Calculated properties

Formula, Symmetry, Functional, Volume of the conventional unit cell (Z = 2) [Å³]
Ag3In, I4/mmm, MS-PBEl, 145.4